Simulation summary

We ran r²SCAN on Zr2Ir2Ga in C2/c and found that its energy above hull is 89 meV/atom, its cohesive energy is 6.55 eV/atom, its states at Fermi level is 0.68 per eV per atom, its unenhanced Sommerfeld coefficient is 8.00 mJ/(mol K²), its density is 11.94 g/cm³ and its formation energy with spin-orbit coupling is -0.856 eV/atom.

We ran r²SCAN on tetragonal V-Ni-Pd compound V₂NiPd₉ in P4/mmm and found that its energy above hull is 31 meV/atom, its cohesive energy is 4.43 eV/atom, its states at Fermi level is 1.12 per eV per atom, its unenhanced Sommerfeld coefficient is 31.8 mJ/(mol K²) and its density is 10.74 g/cm³.

When Mg3Pt2Si4 in C2/m is calculated with r²SCAN, the energy above hull is 94 meV/atom, the cohesive energy is 4.37 eV/atom, the states at Fermi level is 0.27 per eV per atom, the unenhanced Sommerfeld coefficient is 5.76 mJ/(mol K²), the density is 6.31 g/cm³ and the formation energy with spin-orbit coupling is -0.458 eV/atom.

We ran r²SCAN on LaMg3Rh8 in R3m and found that its energy above hull is 75 meV/atom, its cohesive energy is 4.74 eV/atom, its states at Fermi level is 0.83 per eV per atom, its unenhanced Sommerfeld coefficient is 23.4 mJ/(mol K²) and its density is 8.56 g/cm³.

We ran PBEsol+DMFT on monoclinic Y₆CoNiTe₂ (yttrium cobalt nickel telluride) in Pm and found that its electronic heat capacity coefficient γ is 22.16 mJ/(mol K²).

We ran r2SCAN+U on rhombohedral FeSiP₃O₁₁ in R3̄c and found that its isochoric heat capacity (50 K) is 30 J/(mol K), its isochoric heat capacity (100 K) is 90 J/(mol K), its isochoric heat capacity (200 K) is 182 J/(mol K), its isochoric heat capacity (298 K) is 243 J/(mol K), its isochoric heat capacity (600 K) is 334 J/(mol K) and its isochoric heat capacity (1000 K) is 373 J/(mol K).

We ran r²SCAN on tetragonal Ti-Ru-Ag compound Ti₃Ru₂Ag in P4/mmm and found that its energy above hull is 93 meV/atom, its cohesive energy is 5.40 eV/atom, its states at Fermi level is 0.70 per eV per atom, its unenhanced Sommerfeld coefficient is 9.84 mJ/(mol K²) and its density is 8.16 g/cm³.

We ran r²SCAN on MoSi2-type PdTi₂ and found that its vibrational entropy (50 K) is 7.8 J/(mol K), its vibrational entropy (100 K) is 28.8 J/(mol K), its vibrational entropy (200 K) is 66.6 J/(mol K), its vibrational entropy (298 K) is 93.0 J/(mol K), its vibrational entropy (600 K) is 143.4 J/(mol K) and its vibrational entropy (1000 K) is 181.2 J/(mol K).

We ran r2SCAN+rVV10 on amorphous silicon lanthanum aluminum oxynitride (Si₀.₅₂La₀.₃₅Al₀.₁₃O₀.₉₃₆N₀.₅₅) (remark: a learned potential made the glass) and found that its vibrational entropy at 300 K is 2.07 k_B per atom and its zero-point energy is 86.7 meV/atom.

We ran r²SCAN on tetragonal La₂Rh₃PdSi₄ (lanthanum rhodium palladium silicide) in P4̄m2 and found that its energy above hull is 63 meV/atom, its cohesive energy is 5.72 eV/atom, its states at Fermi level is 0.72 per eV per atom, its unenhanced Sommerfeld coefficient is 16.9 mJ/(mol K²) and its density is 7.53 g/cm³.

We ran r2SCAN+rVV10 on CdZnAsBr in R3m and found that its energy above hull is 61 meV/atom, its cohesive energy is 2.34 eV/atom, its states at Fermi level is 0.015 per eV per atom, its unenhanced Sommerfeld coefficient is 0.12 mJ/(mol K²) and its density is 5.12 g/cm³.

When the (101̄0) face of hexagonal LaMn₃Ge₂ (lanthanum manganese germanide) in P6₃/mmc (thickness t = 7.0 Å) is calculated with PBEsol+DMFT, the electronic heat capacity coefficient γ is 45.510 mJ/(mol K²).

When tetragonal ordered CaIn₀.₈Al₀.₂ in P4/mmm is calculated with r²SCAN, the energy above hull is 32 meV/atom, the cohesive energy is 2.86 eV/atom, the states at Fermi level is 0.43 per eV per atom, the unenhanced Sommerfeld coefficient is 2.04 mJ/(mol K²) and the density is 4.11 g/cm³.

We ran PBEsol+DMFT on trigonal Nb-Co-Pt compound Nb₃Co₈Pt in P3m1 (pressure: 12 GPa) and found that its electronic heat capacity coefficient γ is 55.28 mJ/(mol K²).

We ran PET-OMAD, anharmonic (SCPH), at 300 K, on a structure that the potential relaxed and DFT didn't on rhombohedral CaCdC₂N₄ in R3̄m (temperature: 300) and found that its volume at 300 K by SCPH in a learned potential is 13.82 Å³ per atom and its vibrational entropy at 300 K by SCPH in a learned potential is 156.8 J/(mol K).

When orthorhombic Ca-Pd-Au-Al compound Ca₂PdAuAl₄ in Amm2 is calculated with r²SCAN, the energy above hull is 23 meV/atom, the cohesive energy is 3.92 eV/atom, the states at Fermi level is 0.36 per eV per atom, the unenhanced Sommerfeld coefficient is 6.88 mJ/(mol K²), the density is 5.08 g/cm³ and the formation energy with spin-orbit coupling is -0.674 eV/atom.